tetragonal Pd<sub>4</sub>Ni (I4/mmm, #139) by PET-OMat-S (machine-learned potential) → shear modulus (Hill average) 52.20 GPa, Young's modulus (Hill average) 141.7 GPa, elastic constant C11 241.7 GPa, elastic constant C12 105.3 GPa, elastic constant C13 149.4 GPa, elastic constant C33 192.2 GPa
glassy Si<sub>0.35</sub>Al<sub>0.3</sub>Y<sub>0.18</sub>Ta<sub>0.17</sub>O<sub>x</sub> by a learned potential → density 3.975 g/cm³, number density 72.28 atoms/nm³, mean coordination of the cations 4.802
monoclinic CsZnBr<sub>3</sub> (C2/m, #12) by r2SCAN+rVV10 → hole mass (at 5° from [10−1]) 0.81 m_e, hole mass (along b) 2.3 m_e, hole mass (at 31° from the normal to the ab plane) 6.9 m_e
cubic MgZr<sub>3</sub>N (Pm-3m, #221) by r2SCAN → phonon energy below which half of the resistivity at 77 K lies 15 meV
Mg2InPN4 (Pc) by HSE06+D3 → calculated least direct gap 3.98 eV, density 4.48 g/cm³, energy above competing phases 17 meV/atom
orthorhombic BaNb<sub>2</sub>O<sub>4</sub> (Pbcm, #57), substitutional F impurity at the O site (F<sub>O</sub>), defect at 4d (0.49, 0.85, 0.25), synthesis conditions under which it forms most readily by r2SCAN with HSE06 band edges → formation energy with Fermi level at valence band top (charge -1) 1.97 eV
MgPtP (Pmc21) by r2SCAN → colour CIELAB (L*) 72, colour CIELAB (a*) 1, colour CIELAB (b*) 1, colour CIELAB (C*) 1
β-O (R-3m, #166), -2% (0001) biaxial strain by HSEsol → electron effective mass 2.55 electron masses